Task: estimate the DFT (r2SCAN) result for ScZr5Al6 [No. 71].
Answer: DOS at the Fermi level 0.69 per eV per atom

Task: estimate the DFT (r2SCAN) result for Ti5NbIn2 [No. 139].
Answer: DOS at the Fermi level 0.72 per eV per atom

Q: What does DFT (r2SCAN) give for MnPd9Zn2 [No. 123]?
A: The DOS at the Fermi level is 0.95 per eV per atom.

Task: estimate the DFT (r2SCAN) result for Ti3Al2 [R-3m].
Answer: DOS at the Fermi level 0.51 per eV per atom

Task: estimate the DFT (r2SCAN) result for Ca3Al2Ge2 [No. 71].
Answer: DOS at the Fermi level 0.25 per eV per atom

Task: estimate the r2SCAN+rVV10 result for HfTe5 [Cmcm].
Answer: DOS at the Fermi level 0.034 per eV per atom

Task: estimate the DFT (r2SCAN) result for W2Ru5SiB2 [No. 127].
Answer: DOS at the Fermi level 0.37 per eV per atom

Task: estimate the DFT (r2SCAN) result for NdGa2Al2 [No. 139].
Answer: DOS at the Fermi level 0.40 per eV per atom

Task: estimate the DFT (r2SCAN) result for FeNi3 [No. 59].
Answer: DOS at the Fermi level 0.71 per eV per atom

Task: estimate the DFT (r2SCAN) result for Ba8SrAg2 [No. 12].
Answer: DOS at the Fermi level 1.01 per eV per atom

Task: estimate the DFT (r2SCAN) result for Ni2RhZn6 [No. 164].
Answer: DOS at the Fermi level 0.49 per eV per atom

Q: What does DFT (r2SCAN) give for Sr2Au3Al4Ge [No. 115]?
A: The DOS at the Fermi level is 0.40 per eV per atom.

Task: estimate the DFT (r2SCAN) result for Cu3Au4 [C2/m].
Answer: DOS at the Fermi level 0.28 per eV per atom

Task: estimate the DFT (r2SCAN) result for MgGaAl14 [No. 38].
Answer: DOS at the Fermi level 0.37 per eV per atom

Task: estimate the DFT (r2SCAN) result for LiPa9O20 [P-1].
Answer: DOS at the Fermi level 0.37 per eV per atom